| crystal | method | remark | conduction offset (film less substrate) [eV] |
|---|---|---|---|
| Pnma LaAsTe(001) on Cmce Ba5Sb4(001) | r2SCAN+rVV10 with HSE06 band edges | - | -0.49 |
| F-43m ZnTe(110)/I-42d CuGaTe<sub>2</sub>(110) | r2SCAN+rVV10 with dielectric-dependent hybrid r2SCAN band edges | this method missed its lab check | 0.55 |
| F-43m ZnTe(110) on F-43m InAs(110) | r2SCAN+rVV10 with HSE06 band edges | this method missed its lab check | 1.60 |
| F-43m CdSe(100) on F-43m InAs(100), fit 3 | HSE06 | this method missed its lab check | 0.52 |
| F-43m GaSb(110)/I-42d CuGaTe<sub>2</sub>(110) | HSE06 | this method missed its lab check | -0.20 |